Simulation summary

According to hybrid DFT (HSE06), C₁₁H₁₅N₃OS (space group No. 2) has a calculated direct band gap of 3.73 eV and a calculated SOC-corrected band gap of 3.73 eV.

According to hybrid DFT (HSE06), rhombohedral alite (tricalcium silicate) has a calculated direct band gap of 4.88 eV and a calculated SOC-corrected band gap of 4.87 eV.